Computed values

## PbCr₂O₆ (lead chromium oxide) [P3̄1m]
SOGGA results
volume of the conventional unit cell (9 atoms): 107.4 Å³

## NiAg2Cu3 [C2/m]
EAM (force field) results
volume of the conventional unit cell (12 atoms): 166.9 Å³

## Sr₂AlGeO₆ [Fm3̄m]
GGA-PBEsol results
volume of the conventional unit cell (40 atoms): 438.0 Å³

## Mg₂HfZr₃N₆ (magnesium hafnium zirconium nitride) [C2/m]
r²SCAN results
volume of the conventional unit cell: 276.2 Å³
number of formula units Z: 2
volume per atom: 11.51 Å³

## Pd₅Ag₂Sb (palladium silver antimonide) [I4/mmm]
r²SCAN results
volume of the conventional unit cell: 258.2 Å³
number of atoms in the cell: 16

## Pb₅SnS₄Se₂ [P3̄m1]
PET-OMAD-S (machine-learned potential) results
volume of the conventional unit cell: 314.8 Å³
number of formula units Z: 1

## Na₂LiTeF [P4/mmm]
PET-MAD-S 1.6 (machine-learned potential) results
volume of the conventional unit cell: 92.12 Å³
number of formula units Z: 1

## Cs2Pb(CO3)2 [R-3m]
r²SCAN results
volume of the conventional unit cell (hexagonal axes): 583.1 Å³
number of formula units Z: 3

## Ga₃N₂As [P3m1]
GGA-PBEsol results
volume of the conventional unit cell: 175.1 Å³
number of formula units Z: 2

## Nb-Ir compound NbIr₂ [I4/mmm]
PET-OMat-S (machine-learned potential) results
volume of the conventional unit cell (Z = 2): 96.56 Å³

## MgZn₇Se₈ (magnesium zinc selenide) [F4̄3m]
HSE06 results
volume of the conventional unit cell: 1508 Å³
number of formula units Z: 4
volume per atom: 23.56 Å³

## sodium perchlorate (NaClO₄) [F4̄3m]
PBE0 results
volume of the conventional unit cell (Z = 4): 399.8 Å³
volume per atom: 16.66 Å³

## Li₄HgCdSn₂S₈ [P1]
r2SCAN+rVV10 results
volume of the conventional unit cell (16 atoms): 369.6 Å³

## HfZrAu₄Cu₂Zn₄ [C2/m]
GGA-PBEsol results
volume of the conventional unit cell (24 atoms): 382.8 Å³
volume per atom: 15.95 Å³

## BaSrRu2O6 [Pmma]
r²SCAN results
volume of the conventional unit cell: 251.0 Å³
number of atoms in the cell: 20

## Na2BeB2O5 [C2/c]
r²SCAN results
volume of the conventional unit cell: 410.8 Å³
number of formula units Z: 4
volume per atom: 10.27 Å³

## Ba2CaB2S6 [C2/m]
SevenNet-l3i5 (machine-learned potential) results
volume of the conventional unit cell (22 atoms): 544.7 Å³
volume per atom: 24.76 Å³

## Ti2MoCu [Fm-3m]
PET-OMAD-S (machine-learned potential) results
volume of the conventional unit cell (Z = 4): 231.4 Å³
volume per atom: 14.46 Å³

## Nd2GeS [P4/mmm]
r2SCAN+rVV10 results
volume of the conventional unit cell: 103.2 Å³
number of formula units Z: 1
volume per atom: 25.80 Å³

## Ce₂PuTaN₆ (cerium plutonium tantalum nitride) [P2₁/c]
r²SCAN results
volume of the conventional unit cell: 270.6 Å³
number of atoms in the cell: 20

## Ge₃Si₇ [Cm]
Tersoff (force field) results
volume of the conventional unit cell (20 atoms): 415.3 Å³

## LaZn₂GaGe (lanthanum zinc gallium germanide) [Imm2]
r²SCAN results
volume of the conventional unit cell: 196.1 Å³
number of formula units Z: 2

## orthorhombic copper metagermanate
rVV10 results
remark: not the ground state
volume of the conventional unit cell (Z = 2): 123.4 Å³

## Ag2In2SeS3 [C2]
r²SCAN results
volume of the conventional unit cell: 406.6 Å³
number of atoms in the cell: 16

## YMnTe₃ (yttrium manganese telluride) [Cmcm]
HSE06+D3 results
volume of the conventional unit cell: 521.4 Å³
number of formula units Z: 4

## Nb3B4 [Immm]
GGA-PBE results
volume of the conventional unit cell (14 atoms): 147.0 Å³
volume per atom: 10.50 Å³

## GaAlAsP [Cc]
r²SCAN results
volume of the conventional unit cell: 345.1 Å³
number of formula units Z: 4
volume per atom: 21.57 Å³

## Sc-Mg-Ag compound Sc₄MgAg₃ [Pmmm]
r²SCAN results
volume of the conventional unit cell (Z = 1): 164.6 Å³
volume per atom: 20.57 Å³

## Nb₄AlC₂As [P6̄m2]
r²SCAN results
volume of the conventional unit cell (8 atoms): 116.2 Å³

## ScB5As6 [Amm2]
LDA results
volume of the conventional unit cell (Z = 2): 366.7 Å³

## CoSn [Pm-3m]
LDA results
volume of the conventional unit cell (2 atoms): 28.80 Å³
volume per atom: 14.40 Å³

## CuAu-I-type PtMn
SevenNet-0 (machine-learned potential) results
remark: doubtful: it relaxed to a cell whose proportions differ from the given one's by over 8%
volume of the conventional unit cell: 30.40 Å³
number of atoms in the cell: 2